At the r2SCAN level, TiRh2Sn2 [Pmmn] shows a Ti 3d orbital occupancy per atom of 2.7, a Ti 3d-band center vs. E$_F$ (occupied states) of -2.37 eV, a Rh 4d orbital occupancy per atom of 8.4, a Rh 4d-band center vs. E$_F$ (occupied states) of -3.17 eV, a Sn 5s orbital occupancy per atom of 1.4 and a Sn 5s-band center vs. E$_F$ (occupied states) of -8.19 eV.
At the r2SCAN level, La2IrAgAu [P4/nmm] shows an Ag 4d orbital occupancy per atom of 9.8, an Ag 4d-band center vs. E$_F$ (occupied states) of -4.85 eV, an Au 5d orbital occupancy per atom of 9.6 and an Au 5d-band center vs. E$_F$ (occupied states) of -4.99 eV.
According to r2SCAN, orthorhombic LaO$_9$Ta$_3$ [No. 62] has a La 5d orbital occupancy per atom of 1.0, a mean energy of the filled lanthanum 5d states measured from the valence band edge of -3.06 eV, a La 4f orbital occupancy per atom of 0.2, a mean energy of the filled lanthanum 4f states measured from the valence band edge of -2.04 eV, a Ta 5d orbital occupancy per atom of 2.3 and a mean energy of the filled tantalum 5d states measured from the valence band edge of -3.98 eV.
According to r2SCAN, Sc3Al2Ge4 [C2/m] has a Sc 3d orbital occupancy per atom of 1.9, a Sc 3d-band center vs. E$_F$ (occupied states) of -2.28 eV, an Al 3p orbital occupancy per atom of 2.1, an Al 3p-band center vs. E$_F$ (occupied states) of -5.00 eV, a Ge 4s orbital occupancy per atom of 1.4 and a Ge 4s-band center vs. E$_F$ (occupied states) of -8.83 eV.
At the r2SCAN level, Gd2Te4SO14 [P-1] shows a Gd 5d orbital occupancy per atom of 1.1, a mean energy of the filled gadolinium 5d states measured from the valence band edge of -3.14 eV, a Gd 4f orbital occupancy per atom of 7.1, a mean energy of the filled gadolinium 4f states measured from the valence band edge of -2.51 eV, a Te 5s orbital occupancy per atom of 1.4 and a mean energy of the filled tellurium 5s states measured from the valence band edge of -7.88 eV.
At the r2SCAN level, tetragonal Al$_2$Fe$_2$IrRhTi$_2$ [No. 115] shows a Ti 3d orbital occupancy per atom of 2.8, a mean energy of the filled titanium 3d states measured from the valence band edge of -2.68 eV, a Fe 3d orbital occupancy per atom of 7.0, a mean energy of the filled iron 3d states measured from the valence band edge of -1.52 eV, a Rh 4d orbital occupancy per atom of 8.3 and a mean energy of the filled rhodium 4d states measured from the valence band edge of -3.62 eV.
According to r2SCAN, cubic BaBe$_{13}$ [No. 226] has a Ba 5p orbital occupancy per atom of 5.9 and a Ba 5p-band center vs. E$_F$ (occupied states) of -12.30 eV.
At the r2SCAN+rVV10 level, orthorhombic CsInPbSe$_3$ [No. 63] shows a Cs 5p orbital occupancy per atom of 6.0, a mean energy of the filled cesium 5p states measured from the valence band edge of -8.52 eV, a Pb 6s orbital occupancy per atom of 1.9, a mean energy of the filled lead 6s states measured from the valence band edge of -6.92 eV, a Pb 6p orbital occupancy per atom of 1.6 and an In 5s orbital occupancy per atom of 1.0.
At the r2SCAN level, Zn4Ga5Al2 [C2/m] shows a Zn 3d orbital occupancy per atom of 9.9, a Zn 3d-band center vs. E$_F$ (occupied states) of -7.96 eV, a Ga 4s orbital occupancy per atom of 1.3, a Ga 4s-band center vs. E$_F$ (occupied states) of -6.04 eV, a Ga 4p orbital occupancy per atom of 2.2 and a Ga 4p-band center vs. E$_F$ (occupied states) of -4.14 eV.
At the r2SCAN level, orthorhombic Ge$_2$Hf$_5$Sb$_2$ [No. 64] shows a Sb 5s orbital occupancy per atom of 1.4, a Sb 5s-band center vs. E$_F$ (occupied states) of -10.50 eV, a Sb 5p orbital occupancy per atom of 3.6 and a Sb 5p-band center vs. E$_F$ (occupied states) of -3.79 eV.
At the r2SCAN level, orthorhombic Ag$_2$S$_6$SbV$_3$ [No. 38] shows a Sb 5p orbital occupancy per atom of 3.4, a Sb 5p-band center vs. E$_F$ (occupied states) of -2.34 eV, a S 3p orbital occupancy per atom of 4.5 and a S 3p-band center vs. E$_F$ (occupied states) of -3.95 eV.
At the r2SCAN level, tetragonal Co$_3$NiSc$_4$ [No. 123] shows a Sc 3d orbital occupancy per atom of 2.0, a Sc 3d-band center vs. E$_F$ (occupied states) of -1.83 eV, a Co 3d orbital occupancy per atom of 7.9, a Co 3d-band center vs. E$_F$ (occupied states) of -1.78 eV, a Ni 3d orbital occupancy per atom of 8.8 and a Ni 3d-band center vs. E$_F$ (occupied states) of -2.25 eV.
At the r2SCAN level, orthorhombic Al$_2$GeLa$_2$S$_8$ [No. 36] shows a Ge 4p orbital occupancy per atom of 2.1, a S 3p orbital occupancy per atom of 4.7 and a mean energy of the filled sulfur 3p states measured from the valence band edge of -2.25 eV.
At the r2SCAN level, orthorhombic La$_2$SnZn$_2$ [No. 65] shows a La 5d orbital occupancy per atom of 2.5, a La 5d-band center vs. E$_F$ (occupied states) of -1.69 eV, a La 4f orbital occupancy per atom of 0.2, a La 4f-band center vs. E$_F$ (occupied states) of -1.13 eV, a Zn 3d orbital occupancy per atom of 9.9 and a Zn 3d-band center vs. E$_F$ (occupied states) of -7.29 eV.
According to r2SCAN, rhombohedral Ba$_2$Mg$_{15}$Zn$_2$ [No. 166] has a Ba 5p orbital occupancy per atom of 6.0, a Ba 5p-band center vs. E$_F$ (occupied states) of -13.74 eV, a Zn 3d orbital occupancy per atom of 10 and a Zn 3d-band center vs. E$_F$ (occupied states) of -7.02 eV.
At the r2SCAN level, VCo7 [P-6m2] shows a V 3d orbital occupancy per atom of 3.9, a V 3d-band center vs. E$_F$ (occupied states) of -2.69 eV, a Co 3d orbital occupancy per atom of 7.8 and a Co 3d-band center vs. E$_F$ (occupied states) of -2.58 eV.
At the r2SCAN level, Ag2Cr2VS6 [C2/m] shows an Ag 4d orbital occupancy per atom of 9.8, a mean energy of the filled silver 4d states measured from the valence band edge of -3.56 eV, a Cr 3d orbital occupancy per atom of 4.7, a mean energy of the filled chromium 3d states measured from the valence band edge of -2.22 eV, a V 3d orbital occupancy per atom of 3.6 and a mean energy of the filled vanadium 3d states measured from the valence band edge of -2.36 eV.
At the r2SCAN+U level, 1212-type Ba$_2$Cu$_2$O$_7$PrTl shows a Pr 5d orbital occupancy per atom of 1.3, a mean energy of the filled praseodymium 5d states measured from the valence band edge of -3.06 eV, a Cu 3d orbital occupancy per atom of 9.2, a mean energy of the filled copper 3d states measured from the valence band edge of -3.84 eV, an O 2p orbital occupancy per atom of 5.1 and a mean energy of the filled oxygen 2p states measured from the valence band edge of -2.01 eV.
According to r2SCAN, rhombohedral O$_{12}$Rb$_2$RuTa$_3$ [No. 166] has an O 2p orbital occupancy per atom of 4.8 and a mean energy of the filled oxygen 2p states measured from the valence band edge of -2.74 eV.
At the r2SCAN level, rhombohedral Ir$_3$La$_2$Ni [No. 166] shows a La 5d orbital occupancy per atom of 2.3, a La 5d-band center vs. E$_F$ (occupied states) of -3.13 eV, a La 4f orbital occupancy per atom of 0.3, a La 4f-band center vs. E$_F$ (occupied states) of -2.11 eV, a Ni 3d orbital occupancy per atom of 8.8 and a Ni 3d-band center vs. E$_F$ (occupied states) of -1.83 eV.
At the r2SCAN+U+rVV10 level, monoclinic Br$_6$ClSV$_3$ [No. 8] shows a Cl 3p orbital occupancy per atom of 5.5 and a mean energy of the filled chlorine 3p states measured from the valence band edge of -3.83 eV.
According to r2SCAN, Y6In5Sn [Immm] has a Sn 5s orbital occupancy per atom of 1.4, a Sn 5s-band center vs. E$_F$ (occupied states) of -7.89 eV, a Sn 5p orbital occupancy per atom of 2.9 and a Sn 5p-band center vs. E$_F$ (occupied states) of -2.67 eV.
According to r2SCAN+rVV10, monoclinic Se$_4$TaTi [No. 10] has a Ti 3d orbital occupancy per atom of 2.7, a Ti 3d-band center vs. E$_F$ (occupied states) of -3.00 eV, a Ta 5d orbital occupancy per atom of 3.8, a Se 4p orbital occupancy per atom of 4.4 and a Se 4p-band center vs. E$_F$ (occupied states) of -3.44 eV.
At the r2SCAN level, Na2MgZrS4 [P2/m] shows a Zr 4d orbital occupancy per atom of 2.5, a S 3p orbital occupancy per atom of 5.1 and a mean energy of the filled sulfur 3p states measured from the valence band edge of -1.93 eV.
According to r2SCAN, rhombohedral HfNPZn [No. 166] has a N 2p orbital occupancy per atom of 4.1 and a mean energy of the filled nitrogen 2p states measured from the valence band edge of -4.27 eV.
At the r2SCAN level, Pa2S5 [C2/c] shows a Pa 6d orbital occupancy per atom of 2.7, a Pa 5f orbital occupancy per atom of 1.6, a mean energy of the filled protactinium 5f states measured from the valence band edge of -2.18 eV, a S 3p orbital occupancy per atom of 4.3 and a mean energy of the filled sulfur 3p states measured from the valence band edge of -2.92 eV.
At the r2SCAN level, cubic Cd$_3$Zr [No. 221] shows a Zr 4d orbital occupancy per atom of 3.8, a Zr 4d-band center vs. E$_F$ (occupied states) of -1.25 eV, a Cd 4d orbital occupancy per atom of 10 and a Cd 4d-band center vs. E$_F$ (occupied states) of -8.90 eV.
According to r2SCAN+rVV10, rhombohedral AsLa$_8$P$_3$Te$_4$ [No. 166] has a La 5d orbital occupancy per atom of 2.0, a La 4f orbital occupancy per atom of 0.2, a La 4f-band center vs. E$_F$ (occupied states) of -2.28 eV, an As 4s orbital occupancy per atom of 1.5, an As 4s-band center vs. E$_F$ (occupied states) of -10.52 eV and an As 4p orbital occupancy per atom of 3.7.
According to r2SCAN, monoclinic ordered ZrIrSb$_{0.5}$As$_{0.5}$ [No. 6] has a Sb 5p orbital occupancy per atom of 3.5, a mean energy of the filled antimony 5p states measured from the valence band edge of -3.59 eV, an As 4s orbital occupancy per atom of 1.6, a mean energy of the filled arsenic 4s states measured from the valence band edge of -11.47 eV, an As 4p orbital occupancy per atom of 3.7 and a mean energy of the filled arsenic 4p states measured from the valence band edge of -3.64 eV.
At the r2SCAN level, tetragonal AlPt$_6$Rh [No. 123] shows a Rh 4d orbital occupancy per atom of 8.2, a Rh 4d-band center vs. E$_F$ (occupied states) of -2.71 eV, a Pt 5d orbital occupancy per atom of 8.9, a Pt 5d-band center vs. E$_F$ (occupied states) of -3.66 eV, an Al 3p orbital occupancy per atom of 2.1 and an Al 3p-band center vs. E$_F$ (occupied states) of -5.11 eV.
At the r2SCAN level, trigonal BaO$_6$OsSc [No. 149] shows a Ba 5p orbital occupancy per atom of 5.9, a Ba 5p-band center vs. E$_F$ (occupied states) of -11.79 eV, a Sc 3d orbital occupancy per atom of 1.2, a Sc 3d-band center vs. E$_F$ (occupied states) of -4.11 eV, an Os 5d orbital occupancy per atom of 4.8 and an Os 5d-band center vs. E$_F$ (occupied states) of -6.55 eV.
According to r2SCAN, monoclinic In$_2$La$_6$Y [No. 12] has a La 5d orbital occupancy per atom of 2.3, a La 5d-band center vs. E$_F$ (occupied states) of -1.01 eV, a La 4f orbital occupancy per atom of 0.1, a La 4f-band center vs. E$_F$ (occupied states) of -0.67 eV, an Y 4d orbital occupancy per atom of 1.8 and an Y 4d-band center vs. E$_F$ (occupied states) of -1.09 eV.